{"compound": "BaCr(PO4)2", "space_group": "C2/m", "method": "r2SCAN meta-GGA", "net spin moment [Bohr magnetons per atom]": 0.00}
{"compound": "Ti3Mn4Al", "space_group": "P4/mmm", "method": "r2SCAN meta-GGA", "net spin moment [Bohr magnetons per atom]": 0.85}
{"compound": "Pt7Ni5", "space_group": "Pmm2", "system": "(010) biaxial strain, ε = +1%", "method": "r2SCAN meta-GGA", "net spin moment [Bohr magnetons per atom]": 0.54}
{"compound": "Nd2AuZnSi2", "space_group": "P-6m2", "system": "at 6 GPa", "method": "HSE03", "remark": "doubtful: the run may have ended in a false, metastable or unconverged electronic or spin state", "net spin moment [Bohr magnetons per atom]": 1.22}
{"compound": "Cu6GaO8Br", "space_group": "Fm-3m", "method": "r2SCAN meta-GGA", "net spin moment [Bohr magnetons per atom]": 0.00}
{"compound": "CrTe3 (chromium tritelluride)", "space_group": "P-1", "method": "r²SCAN+rVV10", "net spin moment [Bohr magnetons per atom]": 0.00}
{"compound": "LaFeRhSi2", "space_group": "I-4m2", "method": "r2SCAN meta-GGA", "net spin moment [Bohr magnetons per atom]": 0.00}
{"compound": "LiAl3", "space_group": "R-3m", "method": "DFT (PBEsol)", "net spin moment [Bohr magnetons per atom]": 0.00}
{"compound": "HfNbFe2", "space_group": "Fm-3m", "method": "r2SCAN meta-GGA", "net spin moment [Bohr magnetons per atom]": 0.00}
{"compound": "FeCoB", "space_group": "Ima2", "method": "r2SCAN meta-GGA", "net spin moment [Bohr magnetons per atom]": 1.24}
{"compound": "GeP (germanium monophosphide)", "space_group": "R3m", "method": "r2SCAN meta-GGA", "net spin moment [Bohr magnetons per atom]": 0.00}
{"compound": "Cr3WSb8", "space_group": "P422", "system": "-1.2% biaxial strain in the (110) plane", "method": "HSE06 hybrid DFT", "net spin moment [Bohr magnetons per atom]": 0.88}
{"compound": "PrNi2AlSi2", "space_group": "Cmmm", "method": "r2SCAN meta-GGA", "remark": "4f moments left out", "net spin moment [Bohr magnetons per atom]": 0.00}
{"compound": "SnTeO4", "space_group": "C2", "method": "r²SCAN+rVV10", "net spin moment [Bohr magnetons per atom]": 0.00}
{"compound": "CaSi2Se5", "space_group": "Cmce", "method": "r2SCAN meta-GGA", "net spin moment [Bohr magnetons per atom]": 0.00}
{"compound": "Cu4NiGe2S7", "space_group": "C2", "method": "r2SCAN meta-GGA", "net spin moment [Bohr magnetons per atom]": 0.00}
{"compound": "Co2GeAs", "space_group": "P2_1/c", "method": "r2SCAN meta-GGA", "net spin moment [Bohr magnetons per atom]": 0.00}
{"compound": "Hf6CoAl2", "space_group": "P-62m", "method": "r2SCAN meta-GGA", "net spin moment [Bohr magnetons per atom]": 0.00}
{"compound": "SrMoO3", "space_group": "Imma", "method": "r2SCAN meta-GGA", "net spin moment [Bohr magnetons per atom]": 0.00}
{"compound": "Fe2GeO5", "space_group": "Cmcm", "method": "r²SCAN+U", "net spin moment [Bohr magnetons per atom]": 0.00}
{"compound": "MgHfCo2", "space_group": "Fm-3m", "method": "r2SCAN meta-GGA", "net spin moment [Bohr magnetons per atom]": 0.00}
{"compound": "Ag16Cd8GeSi7S32", "space_group": "Cm", "method": "r²SCANh", "net spin moment [Bohr magnetons per atom]": 0.00}
{"compound": "CoFe3Ni4", "space_group": "P4/mmm", "system": "[100]–[001] shear strain: +4.5%", "method": "AM05", "net spin moment [Bohr magnetons per atom]": 1.48}
{"compound": "rhombohedral germanium(II) selenide", "method": "r²SCAN+D4", "net spin moment [Bohr magnetons per atom]": 0.00}